r2SCAN predicts that spinel Y2CdS4 (Fd-3m, #227) has a cell volume of 1423 Å³ and a number of atoms in the cell of 56.
vdW-DF3-opt2 predicts that NbNi (P4/mmm, #123) has a cell volume of 27.93 Å³ and a number of atoms in the cell of 2.
r2SCAN predicts that Fe2BeSi (P4/mmm) has a cell volume of 39.52 Å³ and a number of formula units Z of 1.
r2SCAN predicts that HfTi4N4 (I4/m, #87) has a cell volume of 197.1 Å³ and a number of atoms in the cell of 18.
r2SCAN predicts that Y3Rh2Cd3 (P-62m, #189) has a cell volume (8 atoms) of 179.7 Å³.
r2SCAN+rVV10 predicts that RuWO4N (P42/ncm, #138) has a cell volume of 618.8 Å³ and a number of formula units Z of 8.
EAM (force field) gives L21 TaNi2Al a cell volume (Z = 4) of 219.1 Å³.
HISS gives In2AlGaTe4 (I-42m) a cell volume (16 atoms) of 490.7 Å³.
PBEsol+D3(BJ) predicts that ordered AuBr0.5I0.5 (P42cm, #101) has a cell volume (8 atoms) of 215.0 Å³.
SevenNet-0 (machine-learned potential) gives SnCu3O4 (Pc, #7) (remark: doubtful: it relaxed to a cell whose proportions differ from the given one's by over 8%) a cell volume (16 atoms) of 204.9 Å³.
r2SCAN+rVV10 gives Al4NP3 (Amm2, #38) a cell volume of 280.1 Å³ and a number of atoms in the cell of 16.
MACE-MPA-0 (machine-learned potential) predicts that V5RhIn2 (P-4m2) has a cell volume of 122.3 Å³ and a number of atoms in the cell of 8.
r2SCAN+rVV10 predicts that Ba3Al3As5 (R-3c, #167) has a cell volume (hexagonal axes, 198 atoms) of 5766 Å³ and a volume per atom of 29.12 Å³.
PBEsol predicts that AlRhH6 (R-3m) has a cell volume (hexagonal axes) of 157.4 Å³ and a number of atoms in the cell of 24.
PBEsol predicts that GaBAl3N5 (Cm) has a cell volume of 193.3 Å³ and a number of formula units Z of 2.
rev-vdW-DF2 gives Ga2Ge2Te5 (P-3m1, #164) a cell volume (Z = 1) of 244.4 Å³.
PBEsol predicts that chalcopyrite ZnSnAs2 (I-42d) has a cell volume (16 atoms) of 400.3 Å³.
r2SCAN gives ZrCu4Al8 (I4/mmm, #139) a cell volume of 375.6 Å³, a number of atoms in the cell of 26 and a volume per atom of 14.44 Å³.
PBEsol gives In4AlBP6 (P3m1) a cell volume of 266.3 Å³ and a number of formula units Z of 1.
PBEsol predicts that HfZr2N3 (P-3m1, #164) has a cell volume (6 atoms) of 69.83 Å³ and a volume per atom of 11.64 Å³.
r2SCAN gives Cu2ZnSiTe3S (Cm, #8) a cell volume (16 atoms) of 386.7 Å³.
r2SCAN gives Hf6FeRh5 (Cmmm, #65) a cell volume of 409.0 Å³ and a number of formula units Z of 2.
SevenNet-0 (machine-learned potential) predicts that ZnHf2In3 (P2/m, #10) (remark: doubtful: it relaxed to a cell whose proportions differ from the given one's by over 8%) has a cell volume of 125.2 Å³ and a number of atoms in the cell of 6.
optB86b-vdW gives W3V2C5 (P-6m2, #187) a cell volume (10 atoms) of 100.0 Å³ and a volume per atom of 10.00 Å³.